DFT results

Ca2Sb2O7 in Fd-3m, at 300 K
functional: r2SCAN
κ<sub>lat</sub>: 11 W m⁻¹ K⁻¹
lattice thermal conductivity κ<sub>l</sub> in the absence of isotopic disorder: 11 W m⁻¹ K⁻¹
lattice thermal conductivity at a grain size of 100 nm: 6.5 W m⁻¹ K⁻¹
lattice heat diffusivity: 4.6 mm²/s
constant-volume heat capacity: 2.49 MJ/(m³ K)
heat-capacity-weighted anharmonic linewidth-to-frequency ratio in percent: 1.2